According to HSE06, orthorhombic silver orthoarsenate (Ag3AsO4) [Pmn21, no. 31] has a total magnetic moment per formula unit of 0.00 μB.

According to r2SCAN, rhombohedral Rb2MnW3O12 [R-3m, no. 166] (remark: another spin order may be lower) has a magnetic moment of 2.99 μB per formula unit.

According to r2SCAN, orthorhombic InAlN2 [Pna21, no. 33] has a total magnetic moment per formula unit of 0.00 μB.

At the PBEsol level, tetragonal La2Ru3CoZn4 [P-4m2, no. 115] (remark: doubtful; another spin order may be lower) shows a magnetic moment of 0.65 μB/formula unit.